Simulation summary

Task: estimate the r²SCAN result for CoNi₂Pd (R3m, no. 160).
Answer: ΔE_hull 87 meV atom⁻¹, cohesive energy of the solid 4.47 eV per atom, electronic DOS g(EF) 1.01 per eV per atom, unenhanced Sommerfeld coefficient γ 9.48 mJ/(mol K²) and mass per unit volume 9.90 g/cm3

Q: What does r²SCAN give for HfZrCo₂Zn (Imm2, no. 44)?
A: The ΔE_hull is 72 meV atom⁻¹, the cohesive energy of the solid is 4.88 eV per atom, the electronic DOS g(EF) is 0.53 per eV per atom, the unenhanced Sommerfeld coefficient γ is 6.25 mJ/(mol K²), the mass per unit volume is 9.62 g/cm3 and the spin-orbit-corrected formation energy per atom is -0.283 eV per atom.

Measurements on Ba2YCu4O8 (Cmmm) find a Sommerfeld coefficient of 10.99 mJ/(mol K²) (normal state, above Tc) and a density of 6.1 g/cm³.
Task: estimate the r²SCAN result for Y-124 (Y-124) (Ba2YCu4O8).
Answer: ΔE_hull 0.0 meV atom⁻¹, cohesive energy of the solid 5.00 eV per atom, electronic DOS g(EF) 0.15 per eV per atom, unenhanced Sommerfeld coefficient γ 5.2 mJ/(mol K²) and mass per unit volume 6.15 g/cm3

Task: estimate the r2SCAN+rVV10 result for tin sesquiselenide (Sn₂Se₃) (R3̄m, no. 166).
Answer: ΔE_hull 27 meV atom⁻¹, cohesive energy of the solid 3.44 eV per atom, electronic DOS g(EF) 0.30 per eV per atom, unenhanced Sommerfeld coefficient γ 3.50 mJ/(mol K²), mass per unit volume 6.06 g/cm3 and spin-orbit-corrected formation energy per atom -0.424 eV per atom

Q: What does r²SCAN give for YSc₂ZrO (P4/mmm, no. 123)?
A: The ΔE_hull is 123 meV atom⁻¹, the cohesive energy of the solid is 5.31 eV per atom, the electronic DOS g(EF) is 0.80 per eV per atom, the unenhanced Sommerfeld coefficient γ is 9.40 mJ/(mol K²) and the mass per unit volume is 4.74 g/cm3.

Q: What does r2SCAN+rVV10 give for YScTe₂ (R3m, no. 160)?
A: The ΔE_hull is 26 meV atom⁻¹, the cohesive energy of the solid is 4.84 eV per atom, the electronic DOS g(EF) is 0.38 per eV per atom, the unenhanced Sommerfeld coefficient γ is 3.60 mJ/(mol K²), the mass per unit volume is 5.97 g/cm3 and the spin-orbit-corrected formation energy per atom is -1.436 eV per atom.

Q: What does r2SCAN+rVV10 give for Ba3Ag4Bi4 (Immm)?
A: The ΔE_hull is 17 meV atom⁻¹, the cohesive energy of the solid is 3.32 eV per atom, the electronic DOS g(EF) is 0.16 per eV per atom, the unenhanced Sommerfeld coefficient γ is 4.1 mJ/(mol K²), the mass per unit volume is 8.55 g/cm3 and the spin-orbit-corrected formation energy per atom is -0.626 eV per atom.

Q: What does r²SCAN give for CaLaAu₃ (Cmcm, no. 63)?
A: The ΔE_hull is 19 meV atom⁻¹, the cohesive energy of the solid is 4.11 eV per atom, the electronic DOS g(EF) is 0.66 per eV per atom, the unenhanced Sommerfeld coefficient γ is 7.75 mJ/(mol K²), the mass per unit volume is 10.32 g/cm3 and the spin-orbit-corrected formation energy per atom is -0.862 eV per atom.

Q: What does r²SCAN give for HoCu₄Al₈ (I4/mmm, no. 139)?
A: The ΔE_hull is 0.0 meV atom⁻¹, the electronic DOS g(EF) is 0.25 per eV per atom, the unenhanced Sommerfeld coefficient γ is 7.7 mJ/(mol K²) and the mass per unit volume is 5.44 g/cm3.

Task: estimate the r²SCAN result for Ca3CuGa3Si2 (P-62m).
Answer: ΔE_hull 109 meV atom⁻¹, cohesive energy of the solid 3.57 eV per atom, electronic DOS g(EF) 0.18 per eV per atom, unenhanced Sommerfeld coefficient γ 3.87 mJ/(mol K²) and mass per unit volume 4.21 g/cm3

Task: estimate the r²SCAN result for La2CoPd (Amm2).
Answer: ΔE_hull 112 meV atom⁻¹, cohesive energy of the solid 4.52 eV per atom, electronic DOS g(EF) 0.48 per eV per atom, unenhanced Sommerfeld coefficient γ 4.48 mJ/(mol K²) and mass per unit volume 7.56 g/cm3

Q: What does r²SCAN give for NiRh₄Al₃ (P4/mmm, no. 123)?
A: The ΔE_hull is 5 meV atom⁻¹, the cohesive energy of the solid is 5.53 eV per atom, the electronic DOS g(EF) is 0.23 per eV per atom, the unenhanced Sommerfeld coefficient γ is 4.40 mJ/(mol K²) and the mass per unit volume is 8.78 g/cm3.

Q: What does r²SCAN give for Sc₄SnSiN (Cmcm, no. 63)?
A: The ΔE_hull is 76 meV atom⁻¹, the cohesive energy of the solid is 5.23 eV per atom, the electronic DOS g(EF) is 0.75 per eV per atom, the unenhanced Sommerfeld coefficient γ is 12.39 mJ/(mol K²), the mass per unit volume is 4.20 g/cm3 and the spin-orbit-corrected formation energy per atom is -1.113 eV per atom.

Task: estimate the r2SCAN+rVV10 result for Ba₂LaGeS₅ (Cmc2₁, no. 36).
Answer: ΔE_hull 69 meV atom⁻¹, cohesive energy of the solid 5.05 eV per atom, electronic DOS g(EF) 0.04 per eV per atom, unenhanced Sommerfeld coefficient γ 0.81 mJ/(mol K²) and mass per unit volume 4.33 g/cm3

Task: estimate the r2SCAN+U+rVV10 result for CsFe₂Br₈ (C2/m, no. 12).
Answer: ΔE_hull 97 meV atom⁻¹, electronic DOS g(EF) 0.12 per eV per atom, unenhanced Sommerfeld coefficient γ 3.0 mJ/(mol K²) and mass per unit volume 3.78 g/cm3

Task: estimate the r²SCAN result for Tb₃Co₂Ge₄ (C2/m, no. 12).
Answer: ΔE_hull 16 meV atom⁻¹, electronic DOS g(EF) 0.46 per eV per atom, unenhanced Sommerfeld coefficient γ 9.72 mJ/(mol K²), mass per unit volume 8.65 g/cm3 and total magnetic moment μ_tot excluding 4f electrons 0.00 μB per formula unit